According to r2SCAN+rVV10, monoclinic BaGeSe₂ in No. 15 has a formation energy relative to the convex hull of 154 meV atom⁻¹, an E_coh of 4.17 eV per atom and a theoretical density of 4.80 g cm⁻³.